formula & space group & functional & result \\
\hline
ErZnIn & P63/mmc & r²SCAN & mean Bader basin volume (Er) 17.8 Å³; mean Bader basin volume (Zn) 20.1 Å³; mean Bader basin volume (In) 27.7 Å³ \\
La$_{8}$Ti & I4/mmm & r²SCAN & mean Bader basin volume (La) 34.7 Å³; mean Bader basin volume (Ti) 34.5 Å³ \\
GeK$_{2}$O$_{6}$Po & R3 & r²SCAN & mean Bader basin volume (K) 18.6 Å³; mean Bader basin volume (Ge) 6.5 Å³; mean Bader basin volume (Po) 12.5 Å³; mean Bader basin volume (O) 15.6 Å³ \\
Ba$_{2}$Mn$_{3}$O$_{2}$Sb$_{2}$ & I4/mmm & r²SCAN & mean Bader basin volume (Ba) 24.6 Å³; mean Bader basin volume (Mn) 14.8 Å³; mean Bader basin volume (Sb) 37.2 Å³; mean Bader basin volume (O) 14.7 Å³ \\